Computed values

Formula; Theory; Refractive index at 589 nm (across c); Refractive index at 589 nm (along c)
chalcopyrite-type LiPN2; r2SCAN shifted to the HSE06 gap; 1.99; 2.01